{"formula": "Fe2PtAu", "sg": "Pmmm", "xc": "r²SCAN", "plasma frequency ωp [eV]": 6.36, "Fermi velocity vF (rms) [×10⁵ m/s]": 6.78, "ρλ [×10⁻¹⁶ Ω m²]": 10.3, "minimum plasma frequency [eV]": 5.88, "Drude plasma energy (maximum over directions) [eV]": 6.62, "product of resistivity and electron mean free path along the most favourable axis [×10⁻¹⁶ Ω m²]": 8.43}
{"formula": "CuCrSnS4", "sg": "Imma", "xc": "r²SCAN", "magnetic moment per atom [μB per atom]": 0.00}
{"formula": "Ba2CuSn3 (110) surface", "sg": "Fmmm", "xc": "r²SCAN", "work function Φ [eV]": 3.35}
{"formula": "CoIr3", "sg": "P4/mmm", "xc": "r²SCAN", "V/N [Å3/atom]": 13.4}